First-principles data

AuPd₄B [C2/c] was studied in r2SCAN, where its mean Bader charge on palladium atoms equals -0.05 e, its mean Bader charge on gold atoms equals -0.17 e and its mean Bader charge on boron atoms equals 0.36 e.
Within r2SCAN, Zn₂FeHf₃ [Cmmm] is found to have a mean Bader charge on hafnium atoms of 1.19 e, a mean Bader charge on iron atoms of -1.37 e and a mean Bader charge on zinc atoms of -1.10 e.
TiAg₂BaF₈ [P2/m] was studied in r2SCAN, where its mean Bader charge on silver atoms equals 0.81 e, its mean Bader charge on barium atoms equals 1.74 e, its mean Bader charge on titanium atoms equals 2.53 e and its mean Bader charge on fluorine atoms equals -0.74 e.
SnGeSe₂ [P2₁/m] was studied in r2SCAN+rVV10, where its mean Bader charge on tin atoms equals 0.91 e, its mean Bader charge on germanium atoms equals 0.71 e and its mean Bader charge on selenium atoms equals -0.81 e.
Zn₉Ir₂Ca [I4₁/amd] was studied in r2SCAN, where its mean Bader charge on calcium atoms equals 1.43 e, its mean Bader charge on iridium atoms equals -1.25 e and its mean Bader charge on zinc atoms equals 0.12 e.
Within r2SCAN+rVV10, AgTl₃Na₂Br₆ [C2/m] is found to have a mean Bader charge on sodium atoms of 0.87 e, a mean Bader charge on thallium atoms of 0.66 e, a mean Bader charge on silver atoms of 0.53 e and a mean Bader charge on bromine atoms of -0.71 e.
Within r2SCAN, Mg₅P₈ [C2/m] is found to have a mean Bader charge on magnesium atoms of 1.66 e and a mean Bader charge on phosphorus atoms of -1.04 e.
Within r2SCAN, Zn₂BaP₂ [P3̄m1] is found to have a mean Bader charge on barium atoms of 1.32 e, a mean Bader charge on zinc atoms of 0.62 e and a mean Bader charge on phosphorus atoms of -1.28 e.
Within r2SCAN, Pt₁₂CrY₃ [P4/mmm] is found to have a mean Bader charge on yttrium atoms of 1.80 e, a mean Bader charge on chromium atoms of 1.19 e and a mean Bader charge on platinum atoms of -0.55 e.
Mn₈Bi₃LaO₂₀ [Pm] was studied in r2SCAN+U, where its mean Bader charge on lanthanum atoms equals 2.21 e, its mean Bader charge on bismuth atoms equals 2.04 e, its mean Bader charge on manganese atoms equals 1.91 e and its mean Bader charge on oxygen atoms equals -1.18 e.
Within r2SCAN, Zn₄NiY [P6̄m2] is found to have a mean Bader charge on yttrium atoms of 1.66 e, a mean Bader charge on nickel atoms of -0.63 e and a mean Bader charge on zinc atoms of -0.26 e.
Within r2SCAN, RuV₃Hf₂ [R3̄m] is found to have a mean Bader charge on hafnium atoms of 1.18 e, a mean Bader charge on vanadium atoms of -0.02 e and a mean Bader charge on ruthenium atoms of -2.29 e.
Co₃CuRb₂F₁₂ [P1̄] was studied in r2SCAN+U, where its mean Bader charge on rubidium atoms equals 0.94 e, its mean Bader charge on copper atoms equals 1.46 e, its mean Bader charge on cobalt atoms equals 1.85 e and its mean Bader charge on fluorine atoms equals -0.74 e.
Co₃Zr₂ [Cmce] was studied in r2SCAN, where its mean Bader charge on zirconium atoms equals 1.42 e and its mean Bader charge on cobalt atoms equals -0.95 e.
Sc₅AsSe₅ [C2/m] was studied in r2SCAN, where its mean Bader charge on scandium atoms equals 1.70 e, its mean Bader charge on arsenic atoms equals -1.81 e and its mean Bader charge on selenium atoms equals -1.34 e.
Within r2SCAN+rVV10, NbTi₂Se₆ [C2/m] is found to have a mean Bader charge on titanium atoms of 1.68 e, a mean Bader charge on niobium atoms of 1.68 e and a mean Bader charge on selenium atoms of -0.84 e.
trifluoroiodomethane [Cmce] was studied in r2SCAN+rVV10, where its mean Bader charge on carbon atoms equals 1.86 e, its mean Bader charge on iodine atoms equals 0.15 e and its mean Bader charge on fluorine atoms equals -0.67 e.
Within r2SCAN+U, MnSrO₂Br [Cmcm] is found to have a mean Bader charge on strontium atoms of 1.64 e, a mean Bader charge on manganese atoms of 1.72 e, a mean Bader charge on oxygen atoms of -1.27 e and a mean Bader charge on bromine atoms of -0.81 e.
MnC₆N₂H₄Br₂ [P2₁] was studied in r2SCAN+rVV10, where its mean Bader charge on manganese atoms equals 1.41 e, its mean Bader charge on carbon atoms equals 0.36 e, its mean Bader charge on nitrogen atoms equals -1.35 e, its mean Bader charge on hydrogen atoms equals 0.12 e and its mean Bader charge on bromine atoms equals -0.69 e.
Within r2SCAN+rVV10, Sr3LaBi3 [P213] is found to have a mean Bader charge on strontium atoms of 1.36 e, a mean Bader charge on lanthanum atoms of 1.49 e and a mean Bader charge on bismuth atoms of -1.85 e.
Within r2SCAN, Ni2MnAl [I4/mmm] is found to have a mean Bader charge on nickel atoms of -1.15 e, a mean Bader charge on manganese atoms of 0.55 e and a mean Bader charge on aluminum atoms of 1.75 e.
MgCuF₆ [P312] was studied in r2SCAN, where its mean Bader charge on copper atoms equals 1.87 e, its mean Bader charge on magnesium atoms equals 1.81 e and its mean Bader charge on fluorine atoms equals -0.61 e.
ZnNiSr [C2/m] was studied in r2SCAN, where its mean Bader charge on strontium atoms equals 1.27 e, its mean Bader charge on nickel atoms equals -0.85 e and its mean Bader charge on zinc atoms equals -0.42 e.
Within r2SCAN+rVV10, UBaK₂Se₄ [P2/m] is found to have a mean Bader charge on potassium atoms of 0.81 e, a mean Bader charge on barium atoms of 1.41 e, a mean Bader charge on uranium atoms of 2.01 e and a mean Bader charge on selenium atoms of -1.26 e.